Simulation summary

According to r²SCAN, Sr2ZnHfS5 in Cmc21 has a Psp of 28.1 μC/cm², an upper bound on the polarization switching barrier of 68.8 meV atom⁻¹, an upper bound on the polar well depth of 68.8 meV atom⁻¹, an intrinsic coercive field Ec (upper bound) of 33.0 MV/cm and an energy of the nonpolar reference structure relative to the polar phase of 68.8 meV atom⁻¹.